Simulation summary

At the r2SCAN+rVV10 level, PdHfTe2 in P21/c shows a 5p orbital population per Te atom (occupied states) of 4.3 and a normalized first moment of the occupied Te 5p projected density of states about the VBM of -2.98 eV.
At the DFT-r2SCAN level, Li4BaN2 in I41/amd shows a 5p orbital population per Ba atom (occupied states) of 5.9, a normalized first moment of the occupied Ba 5p projected density of states about the VBM of -12.32 eV, a 2p orbital population per N atom (occupied states) of 4.8 and a normalized first moment of the occupied N 2p projected density of states about the VBM of -0.88 eV.
At the DFT-r2SCAN level, K₆PtF₁₂ in R3̄ shows a 3p orbital population per K atom (occupied states) of 6.0, a centroid of the occupied K 3p PDOS (E_F = 0) of -10.50 eV, a 5d orbital population per Pt atom (occupied states) of 7.4, a centroid of the occupied Pt 5d PDOS (E_F = 0) of -3.23 eV, a 2p orbital population per F atom (occupied states) of 5.6 and a centroid of the occupied F 2p PDOS (E_F = 0) of -2.47 eV.
At the DFT-r2SCAN level, Ti₄Pt₂Cu₃ in P3̄m1 shows a 3d orbital population per Ti atom (occupied states) of 2.9, a centroid of the occupied Ti 3d PDOS (E_F = 0) of -2.17 eV, a 5d orbital population per Pt atom (occupied states) of 8.9, a centroid of the occupied Pt 5d PDOS (E_F = 0) of -4.54 eV, a 3d orbital population per Cu atom (occupied states) of 9.7 and a centroid of the occupied Cu 3d PDOS (E_F = 0) of -3.25 eV.